Simulation summary

With r²SCAN, we obtain for hexagonal Ni₁₂K₂As₇ in P6̄, No. 174 a reflectance at 450 nm of 43 %, a reflectance at 550 nm of 56 %, a reflectance at 633 nm of 60 % and a reflectance at 650 nm of 60 %.
Calculations on orthorhombic GaRh₃ in Imm2, No. 44 with r²SCAN yield a reflectance at 450 nm of 65 %, a reflectance at 550 nm of 67 %, a reflectance at 633 nm of 66 % and a reflectance at 650 nm of 67 %.
Calculations on hexagonal Zn₁₅Pd in P6̄m2, No. 187 with r²SCAN yield a reflectance at 450 nm of 77 %, a reflectance at 550 nm of 73 %, a reflectance at 633 nm of 71 % and a reflectance at 650 nm of 70 %.
With r²SCAN, we obtain for cubic MoWVTi in F4̄3m, No. 216 a reflectance at 450 nm of 53 %, a reflectance at 550 nm of 54 %, a reflectance at 633 nm of 54 % and a reflectance at 650 nm of 54 %.
With r²SCAN, we obtain for tetragonal ZnAg₁₂Mg₃ in P4/mmm, No. 123 a reflectance at 450 nm of 52 %, a reflectance at 550 nm of 91 %, a reflectance at 633 nm of 95 % and a reflectance at 650 nm of 96 %.
Calculations on tetragonal Ga₂In₂Ba in I4/mmm, No. 139 with r²SCAN yield a reflectance at 450 nm of 59 %, a reflectance at 550 nm of 57 %, a reflectance at 633 nm of 58 % and a reflectance at 650 nm of 58 %.
With r²SCAN, we obtain for tetragonal RhRu₃Ca₂Si₄ in P4̄m2, No. 115 a reflectance at 450 nm of 43 %, a reflectance at 550 nm of 48 %, a reflectance at 633 nm of 47 % and a reflectance at 650 nm of 48 %.
Calculations on rhombohedral Zn₁₂Rh₅La₂ in R3̄m, No. 166 with r²SCAN yield a reflectance at 450 nm of 56 %, a reflectance at 550 nm of 54 %, a reflectance at 633 nm of 59 % and a reflectance at 650 nm of 60 %.
With r²SCAN, we obtain for hexagonal Y₃La in P6̄m2, No. 187 a reflectance at 450 nm of 58 %, a reflectance at 550 nm of 60 %, a reflectance at 633 nm of 60 % and a reflectance at 650 nm of 59 %.
With r²SCAN, we obtain for orthorhombic Sn₃PdLa₂ in Pmm2, No. 25 a reflectance at 450 nm of 50 %, a reflectance at 550 nm of 48 %, a reflectance at 633 nm of 53 % and a reflectance at 650 nm of 53 %.
With r²SCAN, we obtain for rhombohedral Al₂ZnPdSc₄ in R3̄m, No. 166 a reflectance at 450 nm of 44 %, a reflectance at 550 nm of 48 %, a reflectance at 633 nm of 50 % and a reflectance at 650 nm of 51 %.
With r²SCAN, we obtain for tetragonal Mg₄Sr₂Ge₃Si in P4̄m2, No. 115 a reflectance at 450 nm of 49 %, a reflectance at 550 nm of 39 %, a reflectance at 633 nm of 33 % and a reflectance at 650 nm of 32 %.
Calculations on orthorhombic IrNi₂Ta in Amm2, No. 38 with r²SCAN yield a reflectance at 450 nm of 57 %, a reflectance at 550 nm of 58 %, a reflectance at 633 nm of 57 % and a reflectance at 650 nm of 57 %.
Calculations on tetragonal ZnNi₂Mg in I4/mmm, No. 139 with r²SCAN yield a reflectance at 450 nm of 39 %, a reflectance at 550 nm of 56 %, a reflectance at 633 nm of 62 % and a reflectance at 650 nm of 63 %.
Calculations on monoclinic AlAg₂La₈ in C2/m, No. 12 with r²SCAN yield a reflectance at 450 nm of 62 %, a reflectance at 550 nm of 66 %, a reflectance at 633 nm of 67 % and a reflectance at 650 nm of 67 %.
With r²SCAN, we obtain for orthorhombic Au₆MgCa₅ in Immm, No. 71 a reflectance at 450 nm of 52 %, a reflectance at 550 nm of 56 %, a reflectance at 633 nm of 65 % and a reflectance at 650 nm of 67 %.